DFT results

r²SCAN gives CuRhTe2 [P-3m1, trigonal] a cell volume of 81.60 Å³, a number of atoms in the cell of 4 and a volume per atom of 20.40 Å³. vdW-DF3-opt2 predicts that O3-LiCoO2 has a cell volume V (hexagonal axes) of 96.00 Å³, a number of formula units Z of 3 and a volume per atom of 8.000 Å³. GGA-PBEsol predicts that La3Ni2Ge2 [Pbcm, orthorhombic] has a volume of the conventional unit cell (28 atoms) of 590.2 Å³. HSE gives Ta4Ni3 [P6/mmm] a volume of the unit cell (7 atoms) of 102.1 Å³. r2SCAN+rVV10 gives Cs3Sb7 [R3c, rhombohedral] a unit cell volume (hexagonal axes, 60 atoms) of 2732 Å³ and a volume per atom of 45.53 Å³. GGA-PBE gives MgHfO3 [R3c, rhombohedral] a cell volume (hexagonal axes, 30 atoms) of 350.4 Å³. GGA-PBEsol gives PdTe2 [Pnnm, orthorhombic] a conventional cell volume of 149.5 Å³, a number of formula units Z of 2 and a volume per atom of 24.92 Å³. r²SCAN predicts that NiPd4GaAs [P4/mmm, tetragonal] has a cell volume V of 103.5 Å³ and a number of formula units Z of 1. r2SCAN+U predicts that MnPt3O6 [Cmmm] has a unit cell volume of 228.8 Å³, a number of atoms in the cell of 20 and a volume per atom of 11.44 Å³. r2SCAN+rVV10 predicts that Y2GaS [I4_1/amd, tetragonal] has a unit cell volume (16 atoms) of 370.4 Å³. vdW-DF2 predicts that α-CeC2 has a volume of the unit cell of 102.0 Å³ and a number of atoms in the cell of 6. WC gives YAg3 [Fm-3m, cubic] a unit cell volume (Z = 4) of 314.2 Å³. r²SCAN predicts that TlZr2S4 [P2_1/m, monoclinic] has a volume of the conventional unit cell of 363.9 Å³ and a number of atoms in the cell of 14. r²SCAN gives Vernier-phase Y7O6F9 a unit-cell volume of 1170 Å³ and a number of atoms in the cell of 88. r2SCAN+rVV10 predicts that Y2Ni2Sn [Immm] has a unit cell volume (Z = 2) of 196.0 Å³. r²SCAN gives PdTeO4 [Cmmm, orthorhombic] a unit-cell volume (12 atoms) of 144.2 Å³. rev-vdW-DF2 gives WMo2VTe8 [Pmm2, orthorhombic] a volume of the unit cell of 301.8 Å³, a number of atoms in the cell of 12 and a volume per atom of 25.15 Å³. optB88-vdW predicts that YZrP2 [R-3m, rhombohedral] has a unit cell volume (hexagonal axes) of 246.0 Å³ and a number of atoms in the cell of 12. HSE predicts that SrPdPO6 [P312, trigonal] has a cell volume of 110.8 Å³, a number of formula units Z of 1 and a volume per atom of 12.31 Å³. r2SCAN+U predicts that CuFe2Nb3O12 [P-1, triclinic] has a volume of the conventional unit cell of 479.5 Å³ and a number of atoms in the cell of 36. r²SCAN predicts that Hf2Zr4GaSb2 [Amm2, orthorhombic] has a unit cell volume (18 atoms) of 390.5 Å³ and a volume per atom of 21.70 Å³. PET-OMat-S (machine-learned potential) gives Ti2RuNiSi2 [R-3m, rhombohedral] a unit-cell volume (hexagonal axes, Z = 3) of 279.7 Å³ and a volume per atom of 15.54 Å³. r²SCAN predicts that AgSe [C2/c, monoclinic] has a cell volume of 180.2 Å³, a number of atoms in the cell of 8 and a volume per atom of 22.53 Å³. non-SCC DFTB (tight binding) gives SiO2 [I4_1/amd, tetragonal] a volume of the conventional unit cell (Z = 36) of 2053 Å³. PET-OMAD-S (machine-learned potential) predicts that NaPb3 [Pm-3m] has a cell volume V (4 atoms) of 114.3 Å³. r²SCAN gives Fe5Pt [Cmmm] a volume of the conventional unit cell (Z = 2) of 150.5 Å³. HISS predicts that Zr3Pt4Sb4 [I-42m] has a cell volume V (Z = 2) of 500.2 Å³. GGA-PBEsol gives ScTi3N4 [Cmmm, orthorhombic] a unit cell volume of 154.8 Å³ and a number of atoms in the cell of 16. r2SCAN+rVV10 predicts that GaSnBi2 [P4/mmm] has a conventional cell volume of 110.3 Å³, a number of formula units Z of 1 and a volume per atom of 27.57 Å³. r2SCAN+D4 predicts that Sr2AgAuO4 [C2/m, monoclinic] has a unit-cell volume of 247.6 Å³ and a number of formula units Z of 2. vdW-DF3-opt2 predicts that CsIO3 [R3m, rhombohedral] has a volume of the unit cell (hexagonal axes) of 295.8 Å³ and a number of atoms in the cell of 15. r²SCAN gives FeAlBr6 [R3, rhombohedral] a unit cell volume (hexagonal axes) of 691.7 Å³ and a number of formula units Z of 3.